DFT results

Sr5Mg24Si18 in No. 65; LDA; net moment: 0.00 μB/formula unit
AuInGa2O6 in No. 65; r²SCAN; net moment: 0.00 μB/formula unit
cubic Laves phase LaRh2; LAK; net moment: 0.00 μB/formula unit
RbIrAs in P4/nmm; optB86b-vdW; net moment: 0.00 μB/formula unit
Ba2ZnF6 in No. 139; r2SCAN+rVV10; net moment: 0.00 μB/formula unit
rock-salt TlCl in No. 225; r2SCAN+rVV10; net moment: 0.00 μB/formula unit
Ge2V2Te5 in P-3m1; RPBE (remark: another spin order may be lower); net moment: 4.12 μB/formula unit
Ca2Hf7O16 in No. 148; r²SCAN; net moment: 0.00 μB/formula unit
Mn4Co8Si2AsP in No. 123; r²SCAN; net moment: 22.00 μB/formula unit
Li3Mg22ZrGe13 in R3; r²SCAN; net moment: 0.00 μB/formula unit
SrMg3Ga2 in No. 12; vdW-DF-cx; net moment: 0.00 μB/formula unit
HfTaSe in No. 129; r2SCAN+D4; net moment: 0.00 μB/formula unit
hexagonal MnFeP in P-62m; r²SCAN; net moment: 4.52 μB/formula unit
CuAlF6 in P21/c; r2SCAN+rVV10; net moment: 0.00 μB/formula unit
Tl2Ti3VO9 in No. 12; r²SCAN (remark: another spin order may be lower); net moment: 1.01 μB/formula unit
Ca6TaO8 in No. 225; r²SCAN (remark: the magnetic order is undecided); net moment: 0.24 μB/formula unit
PdCrSe3 in P-31m; r2SCAN+rVV10; net moment: 0.00 μB/formula unit
NdCuSn3 in No. 107; r²SCAN (remark: not the ground state); net moment: 3.60 μB/formula unit
NaAs in P21/c; r²SCAN; net moment: 0.00 μB/formula unit
KNiO2 in No. 46; r2SCAN+U; net moment: 0.00 μB/formula unit
LaGdAl2O6 in No. 155; r²SCAN; net moment: 7.0 μB/formula unit
TiCu2 in No. 63; r²SCAN (remark: other calculations of this phase find no net moment); net moment: 1.09 μB/formula unit
Mn3Fe3Ni2 in No. 99; GGA-PBEsol (remark: doubtful; another spin order may be lower); net moment: 5.25 μB/formula unit
CdIn2SnAs4 in No. 82; r2SCAN+rVV10; net moment: 0.00 μB/formula unit